First-principles data

Compound	Symmetry	Case	Functional	Result
jeppeite (K₂Ti₆O₁₃)	C2/m	(010) surface plane, terminated by K₂Ti₆O₁₃ over K₂Ti₆O₁₃	r2SCAN	outer atoms move out from slab middle (K) 0.01 Å; outer atoms move out from slab middle (Ti) -0.09 Å
NiSi₂ (nickel silicide)	Fm3̄m	-	linear response in r2SCAN	electron-phonon coupling λ 0.27